Simulation summary

compound; symmetry; case; functional; remark; result
AgMg2InSe4; Cm; n-type carriers; HSE06 + SOC; -; "S (300 K, doping 1e+18 cm⁻³) -266 μV/K; S (300 K, doping 1e+19 cm⁻³) -102 μV/K; S (300 K, doping 1e+20 cm⁻³) -28 μV/K"
mullite-type Bi2Al4O9; -; n-type carriers; r²SCAN + SOC; -; "S (300 K, doping 1e+18 cm⁻³) -449 μV/K; S (300 K, doping 1e+19 cm⁻³) -255 μV/K; S (300 K, doping 1e+20 cm⁻³) -95 μV/K; S (300 K, doping 1e+21 cm⁻³) -30 μV/K"
SrCaMg2Sn2; P3m1; electrons; r²SCAN + SOC; The undoped crystal's own electrons and holes change the coefficient by 10 μV/K or more up to 10²⁰ per cm³ at 300 K, up to 10²⁰ at 600 K and up to 10²⁰ at 900 K, and the second set's often at heavier doping and lower temperature too. Those values hang on the overlap, and on giving electrons and holes the same relaxation time. r2SCAN can close a real gap. HSE06 gives these bands no gap; "S (300 K, doping 1e+18 cm⁻³) -26 μV/K; S (300 K, doping 1e+19 cm⁻³) -26 μV/K; S (300 K, doping 1e+20 cm⁻³) -28 μV/K; S (300 K, doping 1e+21 cm⁻³) -24 μV/K"
La2N2S; C2/c; n-type carriers; HSE06 + SOC; -; "S (300 K, doping 1e+18 cm⁻³) -504 μV/K; S (300 K, doping 1e+19 cm⁻³) -319 μV/K; S (300 K, doping 1e+20 cm⁻³) -186 μV/K; S (300 K, doping 1e+21 cm⁻³) -80 μV/K"
HgCdSeS; R3m; free holes; HSE06 + SOC; -; "S (300 K, doping 1e+18 cm⁻³) 402 μV/K; S (300 K, doping 1e+19 cm⁻³) 222 μV/K; S (300 K, doping 1e+20 cm⁻³) 103 μV/K; S (300 K, doping 1e+21 cm⁻³) 39 μV/K"
YbMgSn; P-62m; holes; r²SCAN + SOC; "The undoped crystal's own electrons and holes change the coefficient by 10 μV/K or more up to 10²¹ per cm³ at 300 K, up to 10²¹ at 600 K and up to 10²¹ at 900 K, and the second set's often at heavier doping and lower temperature too. Those values, of which some even have their sign reversed, hang on the overlap, and on giving electrons and holes the same relaxation time. r2SCAN can close a real gap; The holes are so heavy that they may hop rather than move in bands, which the calculation assumes"; "S (300 K, doping 1e+18 cm⁻³) -106 μV/K; S (300 K, doping 1e+19 cm⁻³) -106 μV/K; S (300 K, doping 1e+20 cm⁻³) -107 μV/K; S (300 K, doping 1e+21 cm⁻³) -102 μV/K"
KTiPSe5; C2/m; free holes; HSE06 + SOC; -; "S (300 K, doping 1e+18 cm⁻³) 624 μV/K; S (300 K, doping 1e+19 cm⁻³) 426 μV/K; S (300 K, doping 1e+20 cm⁻³) 235 μV/K; S (300 K, doping 1e+21 cm⁻³) 75 μV/K"
Zn3GeF8; Cm; free holes; HSE06 + SOC; -; "S (300 K, doping 1e+18 cm⁻³) 693 μV/K; S (300 K, doping 1e+19 cm⁻³) 495 μV/K; S (300 K, doping 1e+20 cm⁻³) 297 μV/K; S (300 K, doping 1e+21 cm⁻³) 105 μV/K"
Cu2MgSiSe2S2; C2; n-type carriers; r²SCAN + SOC; -; "S (300 K, doping 1e+18 cm⁻³) -301 μV/K; S (300 K, doping 1e+19 cm⁻³) -127 μV/K; S (300 K, doping 1e+20 cm⁻³) -34 μV/K"
MgSO4·H2O; C2/c; n-type carriers; HSE06 + SOC; -; "S (300 K, doping 1e+18 cm⁻³) -405 μV/K; S (300 K, doping 1e+19 cm⁻³) -214 μV/K; S (300 K, doping 1e+20 cm⁻³) -69 μV/K"
luzonite-type InGa3P4; -; n-type carriers; r²SCAN + SOC; -; "S (300 K, doping 1e+18 cm⁻³) -268 μV/K; S (300 K, doping 1e+19 cm⁻³) -118 μV/K; S (300 K, doping 1e+20 cm⁻³) -92 μV/K; S (300 K, doping 1e+21 cm⁻³) -52 μV/K"
2H-ZnSe; -; free holes; HSE06 + SOC; -; "S (300 K, doping 1e+18 cm⁻³) 469 μV/K; S (300 K, doping 1e+19 cm⁻³) 282 μV/K; S (300 K, doping 1e+20 cm⁻³) 131 μV/K; S (300 K, doping 1e+21 cm⁻³) 37 μV/K"
ZrSe2; R-3m; n-type carriers; r²SCAN + SOC; The undoped crystal's own electrons and holes change the coefficient by 10 μV/K or more up to 10¹⁹ per cm³ at 600 K and up to 10¹⁹ at 900 K, and the second set's often at heavier doping and lower temperature too. Those values hang on the gap, and on giving electrons and holes the same relaxation time. r2SCAN usually makes a gap too narrow. HSE06 gives these bands a gap of 0.71 eV; "S (300 K, doping 1e+18 cm⁻³) -530 μV/K; S (300 K, doping 1e+19 cm⁻³) -333 μV/K; S (300 K, doping 1e+20 cm⁻³) -153 μV/K; S (300 K, doping 1e+21 cm⁻³) -45 μV/K"
In3AlSb4; I-42m; free holes; HSE06 + SOC; -; "S (300 K, doping 1e+18 cm⁻³) 405 μV/K; S (300 K, doping 1e+19 cm⁻³) 218 μV/K; S (300 K, doping 1e+20 cm⁻³) 76 μV/K"
BaAg2TiSe3S; P1; free holes; r²SCAN + SOC; The undoped crystal's own electrons and holes change the coefficient by 10 μV/K or more up to 10¹⁸ per cm³ at 900 K, and the second set's often at heavier doping and lower temperature too. Those values hang on the gap, and on giving electrons and holes the same relaxation time. r2SCAN usually makes a gap too narrow. HSE06 gives these bands a gap of 1.33 eV; "S (300 K, doping 1e+18 cm⁻³) 400 μV/K; S (300 K, doping 1e+19 cm⁻³) 210 μV/K; S (300 K, doping 1e+20 cm⁻³) 68 μV/K"
C4H8Li2O8; P-1; free holes; HSE06 + SOC; -; "S (300 K, doping 1e+18 cm⁻³) 747 μV/K; S (300 K, doping 1e+19 cm⁻³) 549 μV/K; S (300 K, doping 1e+20 cm⁻³) 350 μV/K; S (300 K, doping 1e+21 cm⁻³) 145 μV/K"
PrAsO4; I4_1/a; n-type carriers; r²SCAN + SOC; -; "S (300 K, doping 1e+18 cm⁻³) -551 μV/K; S (300 K, doping 1e+19 cm⁻³) -366 μV/K; S (300 K, doping 1e+20 cm⁻³) -226 μV/K; S (300 K, doping 1e+21 cm⁻³) -99 μV/K"
La2BiO5; P2_1/c; free holes; HSE06 + SOC; -; "S (300 K, doping 1e+18 cm⁻³) 18 μV/K; S (300 K, doping 1e+19 cm⁻³) 185 μV/K; S (300 K, doping 1e+20 cm⁻³) 141 μV/K; S (300 K, doping 1e+21 cm⁻³) 31 μV/K"
CsSH; I4/m; n-type carriers; HSE06 + SOC; -; "S (300 K, doping 1e+18 cm⁻³) -447 μV/K; S (300 K, doping 1e+19 cm⁻³) -253 μV/K; S (300 K, doping 1e+20 cm⁻³) -95 μV/K; S (300 K, doping 1e+21 cm⁻³) -33 μV/K"
L12 TiPt3; Pm-3m; n-type carriers; r²SCAN + SOC; The undoped crystal's own electrons and holes change the coefficient by 10 μV/K or more up to 10²¹ per cm³ at 300 K, up to 10²¹ at 600 K and up to 10²¹ at 900 K, and the second set's often at heavier doping and lower temperature too. Those values hang on the overlap, and on giving electrons and holes the same relaxation time. HSE06 gives these bands no gap; "S (300 K, doping 1e+18 cm⁻³) -13 μV/K; S (300 K, doping 1e+19 cm⁻³) -13 μV/K; S (300 K, doping 1e+20 cm⁻³) -14 μV/K; S (300 K, doping 1e+21 cm⁻³) -20 μV/K"
RbCaAs; P4/nmm; electrons; HSE06 + SOC; -; "S (300 K, doping 1e+18 cm⁻³) -311 μV/K; S (300 K, doping 1e+19 cm⁻³) -134 μV/K; S (300 K, doping 1e+20 cm⁻³) -35 μV/K"
LiBa2GaS4; P2_1/m; n-type carriers; r²SCAN + SOC; -; "S (300 K, doping 1e+18 cm⁻³) -407 μV/K; S (300 K, doping 1e+19 cm⁻³) -216 μV/K; S (300 K, doping 1e+20 cm⁻³) -70 μV/K"
WMo3Te2Se6; P3m1; n-type carriers; HSE06 + SOC; -; "S (300 K, doping 1e+18 cm⁻³) -502 μV/K; S (300 K, doping 1e+19 cm⁻³) -306 μV/K; S (300 K, doping 1e+20 cm⁻³) -130 μV/K; S (300 K, doping 1e+21 cm⁻³) -52 μV/K"
InAl2P3; Cc; n-type carriers; HSE06 + SOC; -; "S (300 K, doping 1e+18 cm⁻³) -428 μV/K; S (300 K, doping 1e+19 cm⁻³) -246 μV/K; S (300 K, doping 1e+20 cm⁻³) -106 μV/K; S (300 K, doping 1e+21 cm⁻³) -29 μV/K"